Simulation summary

Crystal  Symmetry  Theory  L*  a* (CIELAB colour)  CIELAB yellow-blue coordinate b*  C*ab
PtZr6N4  Cmcm  DFT-r2SCAN  81  0.00  8  8
monoclinic Ag5In  No. 12  DFT-r2SCAN  90  4  8  9
LaBi2RuO8  Cmmm  DFT-r2SCAN  57  -11  4  12
monoclinic Mg4GaSn  No. 12  DFT-r2SCAN  91  -2  -3  3
tetragonal SrMgRhZn2  No. 123  DFT-r2SCAN  69  -6  4  7
monoclinic Pd7Bi3  No. 12  DFT-r2SCAN  83  0.00  1  1
tetragonal WRu4Al3  No. 139  DFT-r2SCAN  76  3  -2  4
orthorhombic Cu8Au4Ga  No. 25  DFT-r2SCAN  85  2  8  8